## cubic NaMgHgSb [F4̄3m]
PBEsol+D3 results
unit cell volume: 365.6 Å³
number of atoms in the cell: 16

## trigonal CsFe(CO₃)₂ [P3̄]
DFT-r2SCAN results
volume of the conventional unit cell: 148.9 Å³
number of atoms in the cell: 10
volume per atom: 14.89 Å³

## tetragonal VTcN [P4/nmm]
DFT-r2SCAN results
unit cell volume (Z = 2): 63.66 Å³

## triclinic SnTeS₄ [P1̄]
rev-vdW-DF2 results
unit-cell volume (Z = 1): 143.5 Å³

## monoclinic Nb₂O₅ [C2/m]
BLYP results
remark: doubtful: a label or description may not fit the structure that was computed
unit-cell volume (14 atoms): 261.1 Å³

## Ir2ZnAl [Fm-3m]
DFT-r2SCAN results
unit cell volume: 215.0 Å³
number of formula units Z: 4

## wurtzite InAs [P63mc]
PET-OMAD-S (machine-learned potential) results
volume of the conventional unit cell: 113.1 Å³
number of formula units Z: 2

## trigonal HfTaNb [P3m1]
DFT-r2SCAN results
volume of the unit cell: 57.92 Å³
number of atoms in the cell: 3
volume per atom: 19.31 Å³

## orthorhombic Li₂Tl₂GeTe₄ [Fmm2]
r2SCAN+rVV10 results
conventional cell volume (Z = 4): 1045 Å³

## trigonal AlIn₅N₆ [P31m]
PET-MAD-S 1.6 (machine-learned potential) results
volume of the conventional unit cell (Z = 1): 174.7 Å³

## NiAs-type PtSn
r2SCAN+rVV10 results
unit cell volume (4 atoms): 80.44 Å³

## trigonal Al₂B₆N₅P₃ [P3m1]
SevenNet-0 (machine-learned potential) results
unit cell volume (16 atoms): 147.2 Å³

## monoclinic Y₆P₃As₂Bi [C2/m]
DFT-PBEsol results
cell volume (Z = 2): 572.3 Å³

## monoclinic Na₂ErSbTe₄ [P2/m]
r2SCAN+rVV10 results
cell volume V: 247.0 Å³
number of formula units Z: 1
volume per atom: 30.87 Å³

## rhombohedral Si₂O₃NH [R3̄m]
r2SCAN+rVV10 results
volume of the unit cell (hexagonal axes): 2412 Å³
number of atoms in the cell: 126
volume per atom: 19.14 Å³

## W2Co [I4/mcm]
SevenNet-l3i5 (machine-learned potential) results
unit cell volume: 170.1 Å³
number of atoms in the cell: 12
volume per atom: 14.17 Å³

## trigonal CoPd₂Al₃ [P3̄m1]
DFT-PBEsol results
unit cell volume: 79.33 Å³
number of atoms in the cell: 6

## cubic Al₃Mn [Pm3̄m]
DFT-r2SCAN results
remark: doubtful
unit cell volume (Z = 1): 59.51 Å³

## rhombohedral NaLi₂P [R3m]
SG4 results
unit cell volume (hexagonal axes, 12 atoms): 228.7 Å³

## Ni5Ag4 [I4/m]
DFT-PBEsol results
cell volume V (Z = 2): 240.8 Å³
volume per atom: 13.38 Å³

## hexagonal Ti₆IrAs₂ [P6̄2m]
DFT-r2SCAN results
volume of the unit cell: 145.8 Å³
number of atoms in the cell: 9

## tetragonal BaCaBi [P4/nmm]
mBEEF results
cell volume V: 241.2 Å³
number of atoms in the cell: 6

## orthorhombic Sr₅Sn₂As₆ [Pbam]
DFT-r2SCAN results
unit-cell volume: 760.2 Å³
number of formula units Z: 2

## VFe [Pm-3m]
PET-OMat-S (machine-learned potential) results
unit cell volume (2 atoms): 23.83 Å³

## La2GeI2 [R-3m]
r2SCAN+rVV10 results
unit-cell volume (hexagonal axes, 15 atoms): 562.2 Å³

## orthorhombic Cs₂Bi₃ [Fmmm]
r2SCAN+rVV10 results
volume of the conventional unit cell (40 atoms): 1851 Å³

## monoclinic GaAlCl₄ [P2₁/c]
SevenNet-l3i5 (machine-learned potential) results
unit cell volume (24 atoms): 822.1 Å³

## AgC2O2 [C2/m]
DFT-r2SCAN results
volume of the conventional unit cell (Z = 4): 250.2 Å³

## tetragonal LaNiO₂ [P4/mmm]
PBE+D3 results
unit-cell volume (4 atoms): 51.84 Å³
volume per atom: 12.96 Å³

## WMoTiC3 [P-6]
DFT-r2SCAN results
unit cell volume: 62.87 Å³
number of atoms in the cell: 6

## orthorhombic Sr₂Al₂O₅ [Immm]
DFT-r2SCAN results
unit cell volume: 357.4 Å³
number of formula units Z: 2

## hexagonal Mn₃Ge [P6₃/mmc]
DFT-r2SCAN results
remark: doubtful
unit cell volume: 112.9 Å³
number of formula units Z: 2
volume per atom: 14.12 Å³